Ge7SiC4 in P3m1, No. 156, neutral carbon vacancy defect (site 4 of 4), 36-atom simulation cell, with respect to the elemental phases by r²SCAN → E_form 0.93 eV
Heusler Rh2MnGe in Fm-3m, No. 225, neutral manganese vacancy defect, Mn-rich regime by r²SCAN → E_form 0.85 eV
CaAuAs in P63mc, neutral Au vacancy, 24-atom cell, from the pure elements by PET-OMAD-S (machine-learned potential) → E_form 0.54 eV
Ag3VSe4 in P-43m, No. 215, neutral silver vacancy defect, 32-atom simulation cell, with respect to the elemental phases by PBEsol → E_form 0.51 eV